HfB₁₂ (hafnium dodecaboride) (Fm3̄m) by DFT (r2SCAN) (remark: metallic, and in good metals electrons carry most of the heat) → κ_el at room temperature from the Wiedemann–Franz relation 25 W/m-K, bulk-to-shear modulus ratio 1.14, P-wave velocity V_P 10.1 km/s, sound velocity v_T (shear mode) 6.45 km/s, average acoustic velocity 7.09 km/s, Debye temp. 1069 K, lower limit of lattice thermal conductivity 3.3 W/m-K
CrCoCuIn (P4/nmm) by MS1 → DOS within ~0.2 eV of E_F 0.572 states/eV per atom, spin polarisation in the vicinity of the Fermi level 41.17 %, maximum spin magnetic moment on a single atom 2.936 Bohr magnetons
MoNb₆Ta₅ (Cmmm) by DFT (r2SCAN) → avg. Bader vol. (Ta) 18.7 Å3, avg. Bader vol. (Nb) 16.9 Å3, avg. Bader vol. (Mo) 19.1 Å3
Sb2O3(TeO3)2 (P21/c) by DFT (r2SCAN) → number of 5p electrons per tellurium atom in filled states 1.8, centroid of the occupied Te 5p PDOS (E_VBM = 0) -4.06 eV, number of 2p electrons per oxygen atom in filled states 5.0, centroid of the occupied O 2p PDOS (E_VBM = 0) -2.37 eV
AlCoMnPt (F4̄3m), -1% biaxial strain parallel to (110) by DFT (PBEsol) → volume per atom 12.8 A^3/atom
CuInAl (P4/nmm) by DFT (r2SCAN) → real part of the dielectric function at 633 nm 5.0, imaginary part of the relative permittivity at 633 nm 17
monoclinic hafnium dioxide, pair made of a Si atom occupying a Hf lattice site and a S atom occupying an O lattice site by hybrid DFT (HSE06) (remark: S_O–Si_Hf(+4) has rearranged away from the named sites; a level of S_O–Si_Hf may be missing) → E(+4/0) - E_VBM 2.13 eV, E_CBM - E(+4/0) 3.56 eV
Cu₂Rb₂SnTe₄ (C2/c) by hybrid DFT (HSE06) → calculated min. direct gap 1.28 eV
In2TiF8 (C2/m) by r²SCAN+U+rVV10 → magnitude of C_Q(Ti) 31.5 MHz, highest Ti NQR frequency 6.75 MHz
LaFeNiP2 (I-4m2) by r²SCAN+SOC → magnetocrystalline anisotropy constant -0.71 MJ/m³, magnetic anisotropy energy (MAE) -0.36 meV per magnetic atom
OsSi (Pm-3m) by DFT (r2SCAN) → avg. Bader vol. (Os) 16.8 Å3, avg. Bader vol. (Si) 8.5 Å3
Cs2KAlH6 (Fm-3m) by DFT-LDA → formation energy -0.42 eV per atom
In₆Mg₆Sr (Immm) by DFT (r2SCAN) → modulus of rigidity (G) 25.7 GPa, modulus of elasticity 64.1 GPa, lateral contraction ratio ν 0.25, density 4.80 g/cc, bulk modulus B 42.0 GPa, universal anisotropy 0.27
Ca₄IrSr (Immm) by DFT (r2SCAN) → intraband plasma frequency 2.98 eV, RMS Fermi velocity 4.06 ×10⁵ m/s, resistivity–mean free path product (ρλ) 23.8 ×10⁻¹⁶ Ω m², ω_p,min 2.45 eV, highest plasma frequency ω_p in any direction 3.76 eV, resistivity scaling figure of merit ρλ for the best axis 16.3 ×10⁻¹⁶ Ω m²
Ag₄NiSc₅ (P4/mmm) by DFT (r2SCAN) → volume per atom 19.0 A^3/atom
IrZnZr (Cmcm) by DFT (r2SCAN) → formation energy -0.81 eV per atom
GdSn (Pm-3m) by hybrid DFT (HSE06) → calculated E_g 0.00 eV
C₁₆H₁₂Cl₂OS (P2₁) by r²SCAN+rVV10 → magnitude of C_Q(S) 35.5 MHz, highest S NQR frequency 19.8 MHz
CrFe₃Sc₂ (P6₃/mmc) by DFT (r2SCAN) → Sc 3d partial density of states at the Fermi level per eV per Sc atom 0.58, Cr 3d partial density of states at the Fermi level per eV per Cr atom 0.78, Fe 3d partial density of states at the Fermi level per eV per Fe atom 0.58
half-Heusler CoGeV by DFT (r2SCAN) (remark: signs depend on the cell's orientation) → r41^el -0.91 pm/V
NaSrBeF5 (C2/c) by hybrid DFT (HSE06) → calculated min. direct gap 8.57 eV, calculated band gap with SOC 8.57 eV
KS₅Ta (P2₁/c), O atom occupying a S lattice site, Wyckoff 4e, fractional coordinates (0.2, 0.22, 0.81), defect formation energy minimized over allowed chemical potentials by r²SCAN with HSE06 band edges → formation energy with the Fermi level at midgap 1.48 eV
Cl₂F₆KOs (Pmmn) by r²SCAN+rVV10 → largest magnetic moment from the spin density integrated over an atomic sphere 1.39 Bohr magnetons
Mo₄Si₃V (101) surface (I4/mcm) by DFT (r2SCAN) → E_surf 2.55 J/m^2
InLiSe₄Zn₂ (I4̄2m) by hybrid DFT (HSE06) (remark: without LO-TO splitting) → ω_max(Γ) 368 1/cm
AtBrGa (P1) by r²SCAN+rVV10 → formation energy relative to the convex hull 14 meV per atom, density 5.12 g/cc, formation energy with SOC -0.514 eV per atom
GaO₅V₂ (C2/c) by r²SCAN+U shifted to the HSE06 gap → RI (long-wavelength limit) 2.27, high-frequency dielectric constant ε_∞ 5.16, optical constant n at 589 nm 3.13, zero-frequency electronic birefringence Δn(0) 0.411, Δn at 589 nm 1.424, energy at which direct absorption first reaches 1 per micrometre 2.09 eV
NiSeO₃ (nickel(II) selenite) (Pnma), -1.5% biaxial strain parallel to (001) by PBEsol+DMFT (remark: not the ground state) → highest long-lived on-site d-electron moment in the paramagnetic (PM) phase 1.885 Bohr magnetons, largest equal-time local magnetic moment of any d shell 1.918 Bohr magnetons
a-Ge₃₀Te₃₆Se₃₄ (at.%) by r²SCAN+rVV10 (remark: a learned potential made the glass) → density 4.84 g/cc
Pr2HfS5 (Pnma) by DFT (r2SCAN) → electron effective mass along the b axis 0.52 m_e, electron effective mass along [100] 0.64 m_e, electron effective mass along c 0.73 m_e
1T-CCl₂Sc₂ by r²SCAN+rVV10 → V_zz(Sc) 0.27 ×10²¹ V/m², (V_xx − V_yy)/V_zz at the Sc site 0.00, magnitude of C_Q(Sc) 1.43 MHz, highest Sc NQR frequency 0.306 MHz, V_zz(C) 0.055 ×10²¹ V/m², (V_xx − V_yy)/V_zz at the C site 0.00
hexagonal LaGa₂ (101̄2)/tetragonal AgAlSe₂ (101) stack by r²SCAN+rVV10 (remark: this method failed a lab check: work of separation) → work of separation 1.75 J/m^2